{"formula": "ZnTeO3", "sg": "Pbca", "xc": "r²SCAN", "rms atomic displacement of zinc per Cartesian direction at 0 K [Å]": 0.045, "rms atomic displacement of tellurium per Cartesian direction at 0 K [Å]": 0.035, "rms atomic displacement of oxygen per Cartesian direction at 0 K [Å]": 0.062}
{"formula": "LaSc₂Ga₄", "sg": "Immm", "case": "(100) facet, film thickness 8.1 Å", "xc": "vdW-DF-C09", "density of states within about 0.2 eV of the Fermi energy [states/eV per atom]": 0.960}
{"formula": "Ba₂Cu(PO₄)₂", "sg": "C2/m", "case": "600 K", "xc": "r²SCAN", "cubic anharmonic force as a percentage of the harmonic force at classical thermal displacements": 20, "percentage of the inverse lifetime of heat-carrying phonons due to four-phonon collisions": 28, "coherences' conductivity κC as a percentage of total lattice thermal conductivity": 21}
{"formula": "epsilon-indium(II) selenide", "sg": "P6̄m2", "xc": "r2SCAN+SOC", "remark": "The undoped crystal's own electrons and holes change the coefficient by 10 μV/K or more up to 10¹⁸ per cm³ at 900 K, and the second set's often at heavier doping and lower temperature too. Those values hang on the gap, and on giving electrons and holes the same relaxation time. r2SCAN usually makes a gap too narrow. HSE06 gives these bands a gap of 1.13 eV", "thermoelectric power of the undoped crystal parallel to the a axis at 600 K [μV/K]": -611, "thermoelectric power of the undoped crystal parallel to the a axis at 900 K [μV/K]": -418, "intrinsic Scc(600 K) [μV/K]": -18}
{"formula": "Os₄GaSi₃", "sg": "P4/mmm", "xc": "GGA-PBEsol", "bulk modulus [GPa]": 293}
{"formula": "MnScF₅", "sg": "C2/c", "xc": "r2SCAN+U", "total magnetic moment per atom [μ_B/atom]": 0.0}
{"formula": "CaIr2B2", "sg": "Fddd", "xc": "GGA-PBEsol", "ρ(300 K) [μΩ·cm]": 34}
{"formula": "Fe₄Ni", "sg": "Fmmm", "xc": "r²SCAN", "V/N [Å³ per atom]": 12}
{"formula": "ScSbTe3", "sg": "Pnma", "case": "Eu on Sb's site, in the growth that favours it most", "xc": "r2SCAN+rVV10 with HSE06 band edges", "remark": "further charges may be stable", "ΔHf (EF = E_VBM + Eg/2) [eV]": 0.27}
{"formula": "W2SSe2Te", "sg": "P3m1", "case": "+1.6% biaxial strain in the (0001) plane, other dimensions held", "xc": "evGW0@r2SCAN", "calculated minimum direct band gap [eV]": 1.208}
{"formula": "Ba₃Fe₂PtO₉", "sg": "P6₃mc", "case": "600 K", "xc": "r2SCAN+U", "cubic anharmonic force as a percentage of the harmonic force at classical thermal displacements": 25, "percentage of the inverse lifetime of heat-carrying phonons due to four-phonon collisions": 18, "coherences' conductivity κC as a percentage of total lattice thermal conductivity": 37}
{"formula": "C₁₂H₁₄B₂F₈N₂", "sg": "P2₁/c", "xc": "r2SCAN+rVV10", "energy spacing of the two uppermost valence bands [eV]": 0.00}
{"formula": "Cs2Ag2NpTe4", "sg": "C2/m", "xc": "r2SCAN+rVV10", "energy above the ground-state hull [meV per atom]": 0.0, "atomization energy per atom [eV/atom]": 3.50, "density [g/cm^3]": 6.48, "SOC-corrected formation energy [eV/atom]": -0.958}
{"formula": "Sr₄NiCo₃", "sg": "Pmm2", "xc": "GGA-PBEsol", "density of states within about 0.4 eV of the Fermi energy [states/eV per atom]": 1.083, "spin polarisation of the electronic states near the Fermi level [%]": -43.01, "maximum atom-resolved spin moment [μB]": 0.923}
{"formula": "AgAu₂Bi₂", "sg": "P4/mbm", "xc": "r²SCAN", "EFG tensor eigenvalue Vzz for Ag [×10²¹ V/m²]": 6.92, "ηQ(Ag)": 0.00, "EFG tensor eigenvalue Vzz for Bi [×10²¹ V/m²]": 5.37, "modulus of the bismuth nuclear quadrupole coupling e²Qq/h [MHz]": 54.8, "highest-frequency Bi NQR line [MHz]": 9.06}
{"formula": "C₄H₁₂Br₄FeAs", "sg": "F4̄3m", "xc": "G0W0+BSE", "exciton binding energy (lowest direct state) [eV]": 2.392, "excitation energy of the lowest-lying bright excitonic state [eV]": 3.459, "real part of the complex refractive index at 589 nm with excitonic effects": 1.646}
{"formula": "CaTa4N3", "sg": "R-3m", "xc": "r²SCAN", "bulk modulus [GPa]": 245}
{"formula": "CeFe(PO₄)₂", "sg": "P3̄", "xc": "r2SCAN+U shifted to the HSE06 gap", "refractive index extrapolated to infinite wavelength": 1.80, "high-frequency dielectric constant": 3.24, "real part of the complex refractive index at 589 nm": 1.83, "static electronic birefringence": 0.041, "birefringence Δn at 589 nm": 0.050, "Abbe number": 28}
{"formula": "Mg₃In₅", "sg": "I4/mmm", "xc": "r²SCAN", "unscreened free-carrier plasma energy ħω_p [eV]": 8.34, "minimum unscreened ħω_p over polarizations [eV]": 7.84, "energy of the lowest-lying plasmon [eV]": 11.40, "localized surface plasmon resonance quality factor −ε1/ε2 at 633 nm": 1.6, "solar energy absorption of an opaque layer [%]": 12, "luminous transmittance T_lum for a 10 nm thin film [%]": 14}
{"formula": "alpha-zirconium nitride iodide", "xc": "r2SCAN+rVV10", "bulk modulus [GPa]": 42}
{"formula": "TlAgThCl₆", "sg": "P3̄1c", "xc": "r2SCAN+rVV10", "V/N [Å³ per atom]": 32}
{"formula": "Pb₃S₂Cl₂", "sg": "C2/m", "xc": "r2SCAN+rVV10", "modulus of the chlorine nuclear quadrupole coupling e²Qq/h [MHz]": 6.95, "highest-frequency Cl NQR line [MHz]": 3.51}
{"formula": "AgMnO₂", "sg": "C2/m", "case": "600 K", "xc": "r2SCAN+U", "a-axis phonon thermal conductivity κph [W m-1 K-1]": 4.0, "κL along b [W m-1 K-1]": 14, "LTC along the c-axis [W m-1 K-1]": 12}
{"formula": "InAl₂As₃", "sg": "Cc", "case": "Mg(Al) defect, site 4a: 0.0 0.25 0.5", "xc": "HSE06", "ε(0/-) − Ev [eV]": 0.04, "Ec − ε(0/-) [eV]": 1.99}
{"formula": "Zr₃Ni₃As₄", "sg": "I4̄3d", "xc": "r²SCAN", "shear modulus of elasticity [GPa]": 75.1, "tensile modulus [GPa]": 193, "Poisson ratio (ν)": 0.28, "density [g/cm^3]": 7.74, "bulk modulus [GPa]": 150, "universal anisotropy": 0.03}
{"formula": "CaOF", "sg": "C2/m", "xc": "HSE06", "shortest Ca–neighbor distance in the first coordination shell [Å]": 2.343, "maximum first-shell bond length around calcium [Å]": 2.433}
{"formula": "anatase titanium(IV) oxide", "sg": "I4₁/amd", "case": "biaxially strained by -1% in the (001) plane", "xc": "PBEsol+U", "calculated band gap [eV]": 2.5, "experiment": "unstrained TiO2 (anatase, I41/amd): band gap = 3.2 eV"}
{"formula": "thorium(IV) selenite", "sg": "P2₁/c", "xc": "r²SCAN", "bulk modulus [GPa]": 36.2}
{"formula": "AuAsSe", "sg": "P2₁/c", "xc": "r2SCAN+rVV10", "Au 5d orbital occupancy per atom": 9.5, "Au 5d-band center vs. VBM (occupied states) [eV]": -4.69, "As 4s orbital occupancy per atom": 1.8, "As 4s-band center vs. VBM (occupied states) [eV]": -10.83, "As 4p orbital occupancy per atom": 3.2, "As 4p-band center vs. VBM (occupied states) [eV]": -3.73}
{"formula": "RhSn₂", "sg": "I4/mcm", "xc": "r²SCAN", "average QTAIM charge of Rh [e]": -0.79, "average QTAIM charge of Sn [e]": 0.40}
{"formula": "ScInW₂O₈", "sg": "P3̄m1", "xc": "r2SCAN+U", "static dielectric constant ε0": 25}
{"formula": "Sr₂BiTaO₆", "sg": "C2/m", "xc": "MACE-MPA-0+D3(BJ) (machine-learned potential)", "remark": "without LO-TO splitting", "maximum zone-center phonon frequency (no LO-TO splitting) [cm-1]": 721}